Computed values

r²SCAN gives the (221) surface of LiPdAl2 (space group Fm-3m) a surface formation energy of 1.26 J m⁻².
r²SCAN predicts that a (110)-oriented surface of Fe₂₀Nb₃B₆ (space group Fm3̄m, No. 225) has a surface formation energy of 2.69 J m⁻².
r²SCAN gives a (001)-oriented surface of chalcopyrite cadmium silicon diarsenide (space group I4̄2d, No. 122) (terminated by a half layer of As, with CdSi beneath) a surface formation energy of 0.87 J m⁻².
r²SCAN predicts that a (010)-oriented surface of HgCu₂GeSeS₃ (space group Cm, No. 8) has a surface formation energy of 0.47 J m⁻².
r²SCAN+U predicts that a (110)-oriented surface of Mo₂WO₆ (space group P4₂/mnm, No. 136) (O-terminated, with 2 O beneath) has a surface formation energy of 1.37 J m⁻².
r²SCAN gives the (112) surface of W2MnB4 (space group Immm) a surface formation energy of 2.03 J m⁻².
r²SCAN gives a (101̄1)-oriented surface of Bi₃Au₅ReSb₃As₆ (space group P3̄, No. 147) (remark: perhaps lowered by a distortion) a surface formation energy of 0.40 J m⁻².
r²SCAN predicts that a (101̄)-oriented surface of Al₄Os₈Ge₃Si₆ (space group C2/c, No. 15) (remark: perhaps lowered by a distortion) has a surface formation energy of 2.36 J m⁻².
r²SCAN gives a (001)-oriented surface of Rh₂BaB₂ (space group I4/mmm, No. 139) (terminated by a half layer of Ba, with B beneath) a surface formation energy of 0.87 J m⁻².
r²SCAN predicts that a (103)-oriented surface of RhMoTi₃ (space group I4mm, No. 107) has a surface formation energy of 2.33 J m⁻².
r²SCAN gives the (11-2) surface of Hf4CuSi4 (space group C2/m) a surface formation energy of 1.82 J m⁻².
r²SCAN predicts that a (010)-oriented surface of AlInZnO₄ (space group Cmcm, No. 63) has a surface formation energy of 1.30 J m⁻².
GGA-PBEsol gives a (001)-oriented surface of In₄Ni₃ (space group C2/m, No. 12) (14.7 Å film) a surface formation energy of 1.10 J m⁻².
GGA-PBEsol predicts that a (112̄0)-oriented surface of MgSi₉C₉ (space group P3m1, No. 156) has a surface formation energy of 3.03 J m⁻².
GGA-PBEsol predicts that a (100)-oriented surface of SnAgBa (space group P4/nmm, No. 129) (7.3 Å film) has a surface formation energy of 0.66 J m⁻².
r²SCAN gives the (100) surface of InGaF4 (space group Cc) a surface formation energy of 0.14 J m⁻².
r²SCAN predicts that the (331) surface of FeCo3 (space group Fm-3m) has a surface formation energy of 2.62 J m⁻².
r²SCAN predicts that a (110)-oriented surface of magnesium heptaboride (MgB₇) (space group Imma, No. 74) (terminated by a half layer of Mg, with 2 B beneath) has a surface formation energy of 3.01 J m⁻².
r²SCAN gives a (100)-oriented surface of Ni₂KSb₂P₂ (space group Immm, No. 71) (9.4 Å film) a surface formation energy of 0.85 J m⁻².
SOGGA gives a (112̄0)-oriented surface of BiLaCa₂O₆ (space group R3̄, No. 148) (9.0 Å film) (remark: doubtful: it includes the strain energy of another functional's geometry) a surface formation energy of 0.94 J m⁻².
r²SCAN gives a (331)-oriented surface of C15 Ni₂Hf (space group Fd3̄m, No. 227) (no spin) a surface formation energy of 2.36 J m⁻².
r²SCAN gives a (211)-oriented surface of CuAl2-type NiZr₂ (Ni-terminated, with Zr beneath) a surface formation energy of 1.86 J m⁻².
GGA-PBEsol gives the (010) surface of Zr2Ti3RuN6 (space group C2/m) (13.8 Å film) a surface formation energy of 2.53 J m⁻².
GGA-PBEsol predicts that a (001)-oriented surface of PtCs₄O₄ (space group I4/m, No. 87) (8.8 Å film) has a surface formation energy of 0.21 J m⁻².